## C10H8Br2CdN2 (space group C2/c)
r2SCAN+rVV10 shifted to the HSE06 gap results
long-wavelength refractive index: 1.88
ion-clamped dielectric constant: 3.52
n(589 nm): 1.94
optical anisotropy Δn in the long-wavelength limit: 0.395
refractive-index anisotropy at 589 nm: 0.466
Abbe value: 17

## Sr2Rh3PdGa4 (space group P-4m2)
r2SCAN results
Pd NQCC (absolute value): 153 MHz
highest Pd NQR frequency: 46.0 MHz

## titanium carbide (Ti3C2) (space group R-3c), using the Mo3C2 cell parameters
r2SCAN results
electronic density of states near the Fermi level (within about 0.2 eV): 0.573 states/eV per atom

## LaPuCd2Sb2O2 (space group P4mm)
r2SCAN results
computed smallest direct band-gap energy Eg,dir: 0.27 eV
computed electronic band gap Eg with SOC included: 0.16 eV